Simulation summary

Ac2Pt3GaSi4 (space group P-4m2) by r2SCAN meta-GGA -> calculated band gap 0.00 eV
CuGa₂Pd₄Sc (space group P4/mmm, No. 123) by r2SCAN meta-GGA -> wavelength (dip in reflectance) 690 nm, reflectance (dip in reflectance) 43 %
AgTi₂ (space group I4/mmm, No. 139) by MACE-MPA-0 (machine-learned potential) -> volume 17.2 Å³/atom
monolayer Sb2Te3 on TaN(100) by r²SCAN+rVV10 (remark: the sheet didn't stay whole) -> work function of the contact 3.09 eV
12R-Ba₄O₁₂Ru₃Zr by r2SCAN meta-GGA -> energy above hull 0.0 meV/atom, cohesive energy 5.79 eV/atom, density 6.70 g/cm³
vertical Bi₂Te₂Se/WS₂ heterostructure of monolayers by r²SCAN+rVV10 -> binding energy 15.44 meV/Å², spacing 3.515 Å
CuLiO (space group I4/mmm, No. 139), vacancy on the Cu sublattice by r²SCAN with HSE06 band edges (remark: further charges may be stable) -> unpaired electrons (charge 0) 1, unpaired electrons (charge -1) 0.00
Co₂Ge₂Pd (space group P4/mbm, No. 127) by r2SCAN meta-GGA -> interband ε2 (3 eV) 11, interband ε2 (5 eV) 11